At the WC level, Sr₂LaAgF₈ [I4/mmm, no. 139] shows a computed band gap of 3.40 eV.

At the HSE06 hybrid DFT level, Ba₂MnSe₄ [Fmmm, no. 69] (-3% uniaxial strain along [100]) (remark: not the ground state) shows a largest local magnetic moment (spin contribution) of 3.811 Bohr magnetons.

At the r2SCAN meta-GGA level, SrTm₂O₄ [Pnma, no. 62] shows a static relative permittivity of 16.8.

According to r2SCAN meta-GGA, BaGaSbO₅ [C2/c, no. 15] (remark: without LO-TO splitting) has an ω_max(Γ) of 808 1/cm.